{"formula": "Au4CsI2Rb5", "sg": "C2", "xc": "DFT (PBEsol)", "cell volume [Å³]": 1062, "number of formula units Z": 2, "volume per atom [Å³]": 44.26}
{"formula": "BaF6Ru", "sg": "R-3m", "xc": "DFT (r2SCAN)", "cell volume (hexagonal axes, 24 atoms) [Å³]": 348.9}
{"formula": "GaHf4S8", "sg": "F-43m", "xc": "PET-OMat-S (machine-learned potential)", "volume of the conventional unit cell (Z = 4) [Å³]": 1143}
{"formula": "Ni2AgAl4", "sg": "R3m", "xc": "EAM (force field)", "remark": "doubtful: it relaxed to a cell whose proportions differ from the given one's by over 8%", "conventional cell volume (hexagonal axes, 21 atoms) [Å³]": 320.3}
{"formula": "C15 LaNi2", "sg": "Fd-3m", "xc": "DFT (r2SCAN)", "cell volume V (24 atoms) [Å³]": 390.6}
{"formula": "Ca4As2Se", "sg": "P-6m2", "xc": "SevenNet-0 (machine-learned potential)", "volume of the unit cell (Z = 1) [Å³]": 216.8}
{"formula": "LuAgSe2", "sg": "P212121", "xc": "DFT (r2SCAN)", "unit-cell volume [Å³]": 383.2, "number of formula units Z": 4}
{"formula": "3R-CuInO2", "xc": "hybrid DFT (HSE06)", "unit cell volume (hexagonal axes, Z = 3) [Å³]": 164.6, "volume per atom [Å³]": 13.71}
{"formula": "cryolithionite (Al2F12Li3Na3)", "xc": "DFT (r2SCAN)", "volume of the unit cell (160 atoms) [Å³]": 1747}
{"formula": "Cu2FeNi", "sg": "I-4m2", "xc": "hybrid DFT (HSE06)", "volume of the conventional unit cell (Z = 2) [Å³]": 94.33, "volume per atom [Å³]": 11.79}
{"formula": "CdHgS2", "sg": "P-4m2", "xc": "PET-OMAD-S (machine-learned potential)", "unit cell volume [Å³]": 100.1, "number of formula units Z": 1}
{"formula": "Hf2N4NbV", "sg": "Cm", "xc": "DFT (r2SCAN)", "unit-cell volume (16 atoms) [Å³]": 174.3}
{"formula": "Hg3S2Sn3Te4", "sg": "P4mm", "xc": "DFT (r2SCAN)", "cell volume V [Å³]": 341.8, "number of formula units Z": 1, "volume per atom [Å³]": 28.48}
{"formula": "AsCu6S8Sb", "sg": "Pm", "xc": "PET-OMAD-S (machine-learned potential)", "cell volume (16 atoms) [Å³]": 293.2}
{"formula": "MoN", "sg": "P6_3/mmc", "xc": "PET-OMAD-S (machine-learned potential)", "unit cell volume [Å³]": 78.50, "number of atoms in the cell": 8}
{"formula": "BaIn2", "sg": "Imma", "xc": "DFT (PBEsol)", "conventional cell volume (12 atoms) [Å³]": 373.9}
{"formula": "Al2Bi3Ga", "sg": "P3m1", "xc": "DFT (r2SCAN)", "cell volume V (Z = 2) [Å³]": 386.0}
{"formula": "rucklidgeite (Bi2PbTe4)", "xc": "r²SCAN+rVV10", "volume of the unit cell (hexagonal axes, 21 atoms) [Å³]": 730.2}
{"formula": "Co2IrRu3Ti2", "sg": "Pmm2", "xc": "DFT (r2SCAN)", "unit-cell volume [Å³]": 108.3, "number of atoms in the cell": 8}
{"formula": "BSe", "sg": "R-3m", "xc": "PET-MAD-S 1.6+D3(BJ) (machine-learned potential)", "unit cell volume (hexagonal axes, 12 atoms) [Å³]": 187.7}
{"formula": "AsGa4In2NP4", "sg": "P1", "xc": "DFT (PBEsol)", "unit cell volume (Z = 1) [Å³]": 243.9}
{"formula": "Al6B7N7Se6Si6", "sg": "P3", "xc": "r²SCAN+rVV10", "unit cell volume [Å³]": 560.0, "number of atoms in the cell": 32}
{"formula": "P", "sg": "C2/m", "xc": "r²SCAN+D4", "unit cell volume [Å³]": 418.4, "number of atoms in the cell": 16, "volume per atom [Å³]": 26.15}
{"formula": "B2 CoAl", "sg": "Pm-3m", "xc": "DFT (PBE)", "unit-cell volume (Z = 1) [Å³]": 23.20}
{"formula": "Cs2HgU3S8", "sg": "Cm", "xc": "r²SCAN+rVV10", "conventional cell volume (Z = 2) [Å³]": 921.8}
{"formula": "Cl6In2Pa", "sg": "P2_1/c", "xc": "r²SCAN+rVV10", "cell volume [Å³]": 545.0, "number of formula units Z": 2}
{"formula": "Al2Ti", "sg": "Immm", "xc": "DFT (r2SCAN)", "conventional cell volume [Å³]": 96.66, "number of formula units Z": 2}
{"formula": "AsBaFe2P", "sg": "I4mm", "xc": "DFT (PBE)", "unit cell volume (10 atoms) [Å³]": 192.0}
{"formula": "HfW2Si6", "sg": "C2/m", "xc": "DFT (PBEsol)", "unit-cell volume (18 atoms) [Å³]": 255.5}
{"formula": "demicheleite-(Br) (BiBrS)", "xc": "r²SCAN+D3(BJ)", "unit-cell volume [Å³]": 329.9, "number of atoms in the cell": 12, "volume per atom [Å³]": 27.49}
{"formula": "AlBi2GaO6", "sg": "Cm", "xc": "r²SCAN+rVV10", "volume of the conventional unit cell [Å³]": 245.0, "number of atoms in the cell": 20, "volume per atom [Å³]": 12.25}
{"formula": "KScSeS", "sg": "R3m", "xc": "DFT (r2SCAN)", "unit-cell volume (hexagonal axes, Z = 3) [Å³]": 294.1, "volume per atom [Å³]": 24.51}